At the DFT-r2SCAN level, calcium peroxide (C2/c, monoclinic) shows a conventional cell volume (12 atoms) of 147.7 Å³.